DFT results

Compound  Space group  Case  Method  E_surf [J/m²]
Y2AgTe(010)  Cmcm  -  r2SCAN+rVV10  0.47
Fe3Co2Ir3(10-10)  R-3m  -  r²SCAN  2.61
Ni4Zn3Ge(110)  Im-3m  no spin  r²SCAN  1.41
TiBi2(101)  Fddd  -  r²SCAN  0.66